| Crystal | Space group | Functional | Remark | Result |
|---|---|---|---|---|
| Ga2Ni4Sr3 | C2/m | r2SCAN | - | nearest-neighbour Ni–Ga distance 2.40 Å; nearest-neighbour Sr–Ni distance 2.99 Å |
| a-B0.9N0.1:H (30 at.% H, mass density 1.746 g cm⁻³) | - | r²SCAN+rVV10 | a learned potential made the glass; this method failed its lab check; its conductivities tend to be low | AF thermal conductivity at 600 K 1.00 W m-1 K-1 |